First-principles data

Compound  Symmetry  Case  Functional  Result  measured
NaNb₃O₆  Immm  -  DFT-r2SCAN  density 5.53 g/cm³; cohesive energy 6.45 eV/atom; states at Fermi level 0.10 per eV per atom  -
HfSSe  P3m1  2D sheet, 1L  PET-OMat-S+D3(BJ) (machine-learned potential)  cleavage energy 0.40 J/m²  -
CdGaSbS  R3m  -  DFT-r2SCAN  electronic permittivity 9.21  -
Hg₂TaBr₆  P-1  -  r²SCAN+rVV10  lattice energy 352.6 kJ/mol  -
matlockite-type BaFI  -  -  PBE+D3(BJ)  calculated band gap 4.39 eV  -
β-cristobalite SiO₂  I-42d  -  DFT-PBEsol  bulk modulus 23 GPa  SiO2 (amorphous, fused silica): bulk modulus = 37 GPa (298 K, adiabatic)
Ca2ErCu3  Amm2  -  DFT-PBEsol  volume 22.2 Å³ per atom  -
brannerite-type MgV₂O₆  C2/m  -  DFT-r2SCAN  density 3.65 g/cm³; cohesive energy 5.78 eV/atom  -
β-Ag₂HgI₄  -  -  DFT-r2SCAN  density 5.74 g/cm³; energy above competing phases -4 meV/atom; cohesive energy 1.94 eV/atom  density = 6.02 g/cm³
H₃C–Si–O–Si(NH)–F surface dimer  -  -  r²SCAN ΔSCF with a full core hole  N 1s shift -0.89 eV; Si 2p shift of the right atom 2.12 eV  -
ZrW3Tc4  Im-3m  -  PBEsol with the coupling to phonons  Sommerfeld coefficient γ 22.12 mJ/(mol K²)  -
LiFeAs  P4/nmm  double counting: fixed, kelvin: 600  PBEsol+DMFT at 600 K with a fixed double counting  magnetic ions' share of the states at the poorer edge of the gap by DMFT, taken as 0 if there is no gap or a wide band sets it 0.0 %  -
NaCu3O2  Ibam  -  DFT-PBE  net magnetic moment 0.00 μB per atom  -
ScZnGa  P6₃mc  -  DFT-r2SCAN  density 5.74 g/cm³; energy above competing phases -53 meV/atom; cohesive energy 3.40 eV/atom; states at Fermi level 0.15 per eV per atom  -
Fe3O2F5  Cc  -  r²SCAN+U  density 4.35 g/cm³; energy above competing phases 25 meV/atom  -
LuY₅Pt₄  P4/mbm  -  DFT-r2SCAN  density 9.89 g/cm³; energy above competing phases 24 meV/atom; cohesive energy 5.89 eV/atom; states at Fermi level 0.50 per eV per atom  -
TlInS₂-III  -  -  DFT-r2SCAN  density 6.59 g/cm³; energy above competing phases -34 meV/atom; cohesive energy 3.30 eV/atom  -
TaNbC₂  P4/mmm  -  TPSS  formation energy -0.70 eV per atom  -
3R-MoSe₂  -  2D sheet, 5-layer  PBE+D3(BJ)  cleavage energy 0.57 J/m²  -
GeBi₂Te₄  -  2D sheet  DFT-PBEsol  calculated smallest direct gap 0.612 eV  -
Ni₁₂Sn₃Te₂  I4mm  -  DFT-r2SCAN  volume 13.9 Å³ per atom  -
SbOF  Pnma  -  DFT-HSE06  calculated band gap 4.70 eV  -
rocksalt KBr  -  -  HSE06@PBE  calculated smallest direct gap 5.588 eV  band gap = 7.4 eV
Li₂Al  Cmcm  -  r²SCAN+rVV10, from the Fermi surface  mean plasma frequency 5.31 eV  -